Computed values

* monoclinic As1 Ba1 S3 (P21/c): r2SCAN+rVV10 S 3p-band center vs. VBM (occupied states) -1.71 eV
* tetragonal Cs1 Cu1 P1 S4 (I4/mcm): r2SCAN+rVV10 S 3p-band center vs. VBM (occupied states) -3.12 eV
* C14H12Cl2Te2 (C2/c): r2SCAN+rVV10 Te 5p-band center vs. VBM (occupied states) -1.84 eV, Cl 3p PDOS per atom integrated over occupied states 5.2, Cl 3p-band center vs. VBM (occupied states) -3.19 eV
* rhombohedral Br6 Cr1 K1 Tl2 (R-3): r2SCAN+U+rVV10 Cr 3d-band center vs. VBM (occupied states) -2.40 eV, Br 4p PDOS per atom integrated over occupied states 5.4, Br 4p-band center vs. VBM (occupied states) -1.75 eV
* RbLiGe2Cl6 (C2/c): r2SCAN+rVV10 Cl 3p-band center vs. VBM (occupied states) -2.18 eV
* orthorhombic Br1 In5 Se5 (Pmn21): r2SCAN+rVV10 Br 4p-band center vs. VBM (occupied states) -3.04 eV
* rhombohedral Br8 Cs1 Sc1 Zn2 (R-3): r2SCAN+rVV10 Br 4p-band center vs. VBM (occupied states) -1.85 eV
* triclinic Ag2 Br8 Nb1 Rb1 (P-1): r2SCAN+rVV10 Br 4p-band center vs. VBM (occupied states) -2.88 eV
* BaIn2As2 (P2/m): r2SCAN+rVV10 As 4s-band center vs. VBM (occupied states) -10.61 eV, As 4p PDOS per atom integrated over occupied states 4.1, As 4p-band center vs. VBM (occupied states) -2.55 eV
* monoclinic Cl6 I2 Pu1 (C2/c): r2SCAN+rVV10 Cl 3p-band center vs. VBM (occupied states) -2.95 eV
* orthorhombic Cu1 La2 S5 Ti1 (Cmc21): r²SCAN Ti 3d-band center vs. VBM (occupied states) -2.44 eV, S 3p PDOS per atom integrated over occupied states 4.7, S 3p-band center vs. VBM (occupied states) -3.55 eV
* LaPoBr (Pnma): r2SCAN+rVV10 Br 4p-band center vs. VBM (occupied states) -4.32 eV
* LuCuS2 (Pnma): r²SCAN S 3p-band center vs. VBM (occupied states) -3.42 eV
* KSnBr3 (Cmcm): r2SCAN+rVV10 Br 4p-band center vs. VBM (occupied states) -2.56 eV
* triclinic Br8 Ce1 Hg2 K1 (P-1): r2SCAN+rVV10 Hg 5d-band center vs. VBM (occupied states) -7.41 eV, Br 4p PDOS per atom integrated over occupied states 5.5, Br 4p-band center vs. VBM (occupied states) -3.07 eV
* Cs2Pb2SeS2 (C2/m): r2SCAN+rVV10 Se 4p-band center vs. VBM (occupied states) -1.35 eV, S 3p PDOS per atom integrated over occupied states 4.9, S 3p-band center vs. VBM (occupied states) -1.90 eV